DFT results

| compound | space group | system | functional | remark | result |
|---|---|---|---|---|---|
| AlCuMg$_{14}$O$_{16}$ | Pmmm | for T = 300 K | r2SCAN | - | κ$_{lat}$ 11 W m-1 K-1; κ$_{lat}$ without phonon-isotope scattering 11 W m-1 K-1; lattice contribution to the thermal conductivity with 100 nm grains 6.7 W m-1 K-1; lattice contribution to the thermal diffusivity 3.3 mm²/s; constant-volume heat capacity 3.32 MJ/(m³ K); mode-heat-capacity-weighted average anharmonic linewidth as a percentage of frequency 2.8 |
| actinium phosphide (AcP) | Fm$\bar{3}$m | - | the study of doping limits (r2SCAN, against HSE06's band edges) | - | E$_{pin}$(p-type) − E$_{VBM}$ -0.19 eV; E$_{CBM}$ − E$_{pin}$ for n-type doping -2.40 eV |
| RaBaSrPbTe4 | Pmma | - | r2SCAN+rVV10 | - | ΔH$_f$ -1.63 eV atom⁻¹ |
| Ga$_2$SSi | I$\bar{4}$2d | H at an interstitial site | r2SCAN with HSE06 band edges | - | ε(+1/-1) − E$_v$ 1.31 eV; E$_c$ − ε(+1/-1) 0.81 eV |
| As$_2$Fe$_2$K$_2$O$_9$ | Pnma | - | r2SCAN+U | - | 4p-projected electron count per As site in the occupied bands 1.2; band center ε_4p − E$_{VBM}$ of occupied As states -5.11 eV; 2p-projected electron count per O site in the occupied bands 5.1; band center ε_2p − E$_{VBM}$ of occupied O states -2.94 eV |
| non-crystalline La$_2$O$_3$–Nb$_2$O$_5$–Ta$_2$O$_5$ (50 mol% La$_2$O$_3$, 37 mol% Nb$_2$O$_5$, 13 mol% Ta$_2$O$_5$) | - | - | r2SCAN+rVV10 | a learned potential made the glass | density d 6.02 g/cm^3 |
| Cs$_2$F$_6$GaNa | Fm$\bar{3}$m | - | vdW-DF-cx | - | mean atomic volume 16.2 Å³/atom |
| As$_3$GaO$_9$ | Cc | - | r2SCAN | - | Kurtz–Perry effective second-harmonic generation coefficient d$_{KP}$ 1.42 pm/V; maximum SHG coefficient d for parallel pump and harmonic polarizations 2.04 pm/V; Miller δ 0.147 pm/V |
| BaMg$_2$Se$_3$ | Immm | - | r2SCAN+rVV10 shifted to the HSE06 gap | - | static index of refraction (electronic only) 2.29; clamped-ion dielectric permittivity ε(∞) 5.24; optical constant n at 589 nm 2.40; optical anisotropy Δn in the long-wavelength limit 0.061; birefringence Δn at 589 nm 0.073; direct absorption onset at α = 1 μm⁻¹ 3.19 eV |
| CaAu2Al5 | Immm | - | r2SCAN | - | real part of the relative permittivity at 633 nm 4.7; ε″(633 nm) 30 |
| Y4SbTe3 | Pm-3m | - | r2SCAN+rVV10 | - | colour parameter L* 52; a* value -1; CIELAB b* -8; chroma C* 8 |
| As$_2$BaCeO$_8$ | P$\bar{3}$ | - | HSE06 | - | calculated E$_{gap}$ 3.39 eV |
| Cl$_5$GaHf | C2/c | - | r2SCAN+rVV10 | - | average electron effective mass 1.40 m_e |
| O$_5$PPt | C2/c | - | r2SCAN | - | K$_0$ 101 GPa |
| CrMn$_2$Se$_6$ | C2/m | - | r2SCAN+rVV10 | - | 44 component of the elastic stiffness tensor in Voigt notation 23.0 GPa; 55 component of the elastic stiffness tensor in Voigt notation 20.5 GPa; 66 component of the elastic stiffness tensor in Voigt notation 16.5 GPa; 15 component of the elastic stiffness tensor in Voigt notation 10.9 GPa; 25 component of the elastic stiffness tensor in Voigt notation 2.0 GPa; 35 component of the elastic stiffness tensor in Voigt notation 16.1 GPa |
| AgCl$_6$MnSb | P$\bar{3}$1c | - | r2SCAN+U+rVV10 | - | magnetization M 0.00 μB/atom |
| TlBiCuCl6 | C2 | - | r2SCAN+U+rVV10 | - | energy above the convex hull 54 meV per atom; ρ$_{calc}$ 4.35 g/cm^3; formation energy with SOC -0.919 eV atom⁻¹ |
| indium titanate (In$_2$TiO$_5$) | Pnma | Ti interstitial | r2SCAN with HSE06 band edges | further charges may be stable | number of unpaired electrons in the +4 charge state 0.00; number of unpaired electrons in the +3 charge state 1 |
| CoNi$_2$Pt$_7$ | P2/m | - | r2SCAN | the magnetic order is undecided | magnetization M 0.59 μB/atom |
| aluminium nitride (AlN) | - | missing Al atom | r2SCAN with HSE06 band edges | - | number of unpaired electrons in the -2 charge state 1; number of unpaired electrons in the -3 charge state 0.00 |
| vacancy-ordered double perovskite Cs$_2$I$_6$Pd | - | - | r2SCAN + SOC | The undoped crystal's own electrons and holes change the coefficient by 10 μV/K or more up to 10²⁰ per cm³ at 300 K, up to 10²⁰ at 600 K and up to 10²¹ at 900 K, and the second set's often at heavier doping and lower temperature too. Those values, of which some even have their sign reversed, hang on the gap, and on giving electrons and holes the same relaxation time. r2SCAN usually makes a gap too narrow. HSE06 gives these bands a gap of 0.40 eV | S (undoped, τ ∝ 1/DOS, 300 K) -150 uV/K; S (undoped, τ ∝ 1/DOS, 600 K) -125 uV/K; S (undoped, τ ∝ 1/DOS, 900 K) -103 uV/K |
| BeHg3SeTe3 | Amm2 | - | r2SCAN | - | ΔH$_f$ -0.24 eV atom⁻¹ |
| CuMnRb$_2$Se$_4$ | Fddd | - | r2SCAN+rVV10 | - | magnetic ordering (Curie) temperature 45 K; molecular-field ordering temperature 79 K; paramagnetic Curie–Weiss temperature 79 K; magnon bandwidth W 36 meV; spin-wave stiffness 86 meV Å²; micromagnetic exchange stiffness 0.31 pJ/m |
| AlCuSr | P4/nmm | - | r2SCAN | metallic, and in good metals electrons carry most of the heat | B/G ratio 1.28; longitudinal elastic wave velocity (v$_l$) 3.18 km s⁻¹; shear wave velocity 1.96 km s⁻¹; mean sound speed 2.17 km s⁻¹; Debye temperature T$_D$ 222 K; κ$_{min}$ 0.47 W m-1 K-1 |